Task: estimate the r2SCAN+rVV10 result for VRb3S4 (#62).
Answer: bulk modulus 21 GPa

Task: estimate the DFT-r2SCAN result for a (1 0 0) slab of Ba2GdB2O6Cl (#11) (top layer O, then Ba).
Answer: computed gap at face 4.20 eV

Task: estimate the DFT-r2SCAN result for MoLa2O6 (#14).
Answer: rms displacement at 298 K (O, a) 0.101 Å, rms displacement at 298 K (O, b) 0.095 Å and rms displacement at 298 K (O, c) 0.101 Å

Q: What does r2SCAN+rVV10 give for a vertical BiOI/GaGeTe heterostructure of monolayers?
A: The binding energy is 11.8 meV/Å² and the spacing is 3.83 Å.